## Fe2O2(TeO3) (P21/c), neutral missing oxygen atom (V_O), 4e (0.23, 0.11, 0.69), O-rich environment
r2SCAN+U results
change of net moment: 0.0 μB

## CrV2S4 (C2/m), neutral missing vanadium atom (Va_V), V-rich
r2SCAN meta-GGA results
change of net moment: 1.9 μB

## AlMoO(PO4)2 (P4/ncc), neutral missing aluminum atom (V_Al), Al-rich
r2SCAN+U results
change of net moment: 1 μB

## PbSe (Cmcm), neutral missing lead atom (V_Pb), Pb-rich
r2SCAN+rVV10 results
change of net moment: 0.0 μB